Computed values

| formula | symmetry | functional | formation enthalpy [eV per atom] |
|---|---|---|---|
| C8H10N4NiO6 | P21/c | r2SCAN+rVV10 | -0.52 |